First-principles data

r2SCAN with HSE06 band edges gives N incorporated on the O sublattice (N_O) in monoclinic YScO4 in Cm (Wyckoff position 2a at (0.78, 0, 0.66), chemical potentials set by the host's decomposition phases) a defect formation energy of the +1 charge state for EF at the valence band edge of 2.34 eV, a defect formation energy of the 0 charge state for EF at the valence band edge of 4.37 eV and a defect formation energy of the -1 charge state for EF at the valence band edge of 6.86 eV. r2SCAN+rVV10 with HSE06 band edges predicts that N incorporated on the Te sublattice (N_Te) in tetragonal Al2CuAgTe4 in I-4 (under the most favorable growth conditions for the defect) has a defect formation energy of the 0 charge state for EF at the valence band edge of 3.35 eV and a defect formation energy of the -1 charge state for EF at the valence band edge of 3.43 eV. r2SCAN with HSE06 band edges predicts that N incorporated on the S sublattice (N_S) in hexagonal yttrium oxysulfide (under the most favorable growth conditions for the defect) has a defect formation energy of the +1 charge state for EF at the valence band edge of 1.69 eV, a defect formation energy of the 0 charge state for EF at the valence band edge of 2.52 eV and a defect formation energy of the -1 charge state for EF at the valence band edge of 4.03 eV. r2SCAN with HSE06 band edges gives an As self-interstitial (As_i) in monoclinic GeAs2O4 in P21/c (under the most favorable growth conditions for the defect) (remark: further charges may be stable) a defect formation energy of the -3 charge state for EF at the valence band edge of 9.45 eV. r2SCAN with HSE06 band edges gives Cr incorporated on the Ta sublattice (Cr_Ta) in α-bismuth tantalate (under the most favorable growth conditions for the defect) a defect formation energy of the 0 charge state for EF at the valence band edge of 1.24 eV, a defect formation energy of the -1 charge state for EF at the valence band edge of 3.13 eV and a defect formation energy of the -2 charge state for EF at the valence band edge of 5.30 eV. r2SCAN+rVV10 with HSE06 band edges predicts that Al on the Li site (Al_Li) in monoclinic lithium tetraamidoaluminate (LiAl(NH2)4) in P21/c (at the chemical potentials of the host's decomposition phases) (remark: further charges may be stable) has a defect formation energy of the +2 charge state for EF at the valence band edge of -3.08 eV, a defect formation energy of the +1 charge state for EF at the valence band edge of 0.17 eV and a defect formation energy of the 0 charge state for EF at the valence band edge of 4.05 eV. r2SCAN with HSE06 band edges predicts that H at an interstitial site (H_i) in tetragonal ordered BeTe0.5S0.5 in I-42d (under the most favorable growth conditions for the defect) has a defect formation energy of the +1 charge state for EF at the valence band edge of 1.13 eV and a defect formation energy of the -1 charge state for EF at the valence band edge of 3.65 eV. r2SCAN with HSE06 band edges gives Al on the P site (Al_P) in monoclinic Al2Ca3P4 in C2/c (Wyckoff position 8f (0.11, 0.33, 0.48), at the chemical potential limit most favorable to the defect) (remark: further charges may be stable) a defect formation energy of the -2 charge state for EF at the valence band edge of 4.86 eV. r2SCAN with HSE06 band edges predicts that Mg incorporated on the Y sublattice (Mg_Y) in rhombohedral WY6O12 in R-3 (under the most favorable growth conditions for the defect) (remark: further charges may be stable) has a defect formation energy of the +1 charge state for EF at the valence band edge of 0.80 eV, a defect formation energy of the 0 charge state for EF at the valence band edge of 2.03 eV and a defect formation energy of the -1 charge state for EF at the valence band edge of 3.11 eV. r2SCAN with HSE06 band edges gives Se on As's site in KCu4AsS4 in P21 (in the growth that favours it most) (remark: further charges may be stable) a defect formation energy of the +1 charge state for EF at the valence band edge of 1.07 eV, a defect formation energy of the 0 charge state for EF at the valence band edge of 2.14 eV, a defect formation energy of the -1 charge state for EF at the valence band edge of 2.92 eV, a defect formation energy of the -2 charge state for EF at the valence band edge of 4.72 eV and a defect formation energy of the -3 charge state for EF at the valence band edge of 6.51 eV. r2SCAN with HSE06 band edges predicts that an Al self-interstitial (Al_i) in monoclinic aluminum niobate (under the most favorable growth conditions for the defect) (remark: further charges may be stable) has a defect formation energy of the +3 charge state for EF at the valence band edge of -5.88 eV, a defect formation energy of the +2 charge state for EF at the valence band edge of -2.34 eV, a defect formation energy of the +1 charge state for EF at the valence band edge of 1.09 eV and a defect formation energy of the 0 charge state for EF at the valence band edge of 4.81 eV. r2SCAN+rVV10 with HSE06 band edges predicts that Cl vacancy in In2Ta3Cl9 in C2/m (site 4i at 0.27 0 0.3, in the growth that favours it most) has a defect formation energy of the +1 charge state for EF at the valence band edge of 0.63 eV. r2SCAN+rVV10 with HSE06 band edges predicts that Sb on Sn's site in MgHgSn2As4 in I-4 (site 2d at 0 0.5 0.75, in the growth that favours it most) has a defect formation energy of the +1 charge state for EF at the valence band edge of 0.23 eV and a defect formation energy of the 0 charge state for EF at the valence band edge of 0.68 eV. r2SCAN with HSE06 band edges gives Ge on the Zn site (Ge_Zn) in kesterite ZnAg2GeSe4 (under the most favorable growth conditions for the defect) (remark: further charges may be stable) a defect formation energy of the +2 charge state for EF at the valence band edge of -0.49 eV, a defect formation energy of the +1 charge state for EF at the valence band edge of 0.13 eV and a defect formation energy of the 0 charge state for EF at the valence band edge of 0.75 eV. r2SCAN+rVV10 with HSE06 band edges gives Sb incorporated on the Sn sublattice (Sb_Sn) in orthorhombic SnAg2Se2S in Cmc21 (under the most favorable growth conditions for the defect) (remark: further charges may be stable) a defect formation energy of the +1 charge state for EF at the valence band edge of 0.28 eV, a defect formation energy of the 0 charge state for EF at the valence band edge of 0.58 eV and a defect formation energy of the -1 charge state for EF at the valence band edge of 0.89 eV. r2SCAN+rVV10 with HSE06 band edges gives an In self-interstitial (In_i) in orthorhombic In2Sr3P4 in Pnnm (under the most favorable growth conditions for the defect) a defect formation energy of the +3 charge state for EF at the valence band edge of 0.32 eV, a defect formation energy of the +1 charge state for EF at the valence band edge of 1.49 eV, a defect formation energy of the 0 charge state for EF at the valence band edge of 2.81 eV and a defect formation energy of the -1 charge state for EF at the valence band edge of 4.89 eV.